Within optPBE-vdW, NaHS in R3m, no. 160 is found to have an atomic volume of 17.3 Å3/atom.

Hf$_6$FeAl$_2$ in P$\bar{6}$2m, no. 189 was studied in r2SCAN, where its atomic volume equals 19.5 Å3/atom.